Computed values

[r2SCAN with HSE06 band edges] Li6NBr3 (space group Ibca, no. 73), N-on-Br antisite, atomic position 8e: 0, 0.25, 0.14 (remark: further charges may be stable): emission linewidth at room temperature for hole capture by the -2 charge state = 0.57 eV